Calculated properties

Zn4CaO5 in I4/mmm; PBEsol; lowest optical phonon at the zone centre (negative if imaginary): 27.73 cm⁻¹
half-Heusler BiPtHo; r2SCAN with spin–orbit coupling (remark: The undoped crystal's own electrons and holes change the coefficient by 10 μV/K or more up to 10¹⁹ per cm³ at 300 K, up to 10²⁰ at 600 K and up to 10²⁰ at 900 K, and the second set's often at heavier doping and lower temperature too. Those values, of which some even have their sign reversed, hang on the overlap, and on giving electrons and holes the same relaxation time. In the DFT code and without spin-orbit coupling, HSE06 gives these bands no gap); undoped conductivity over relaxation time (300 K): 6.3 ×10¹⁸ per Ω m s; undoped conductivity over relaxation time (600 K): 8.9 ×10¹⁸ per Ω m s; undoped conductivity over relaxation time (900 K): 12 ×10¹⁸ per Ω m s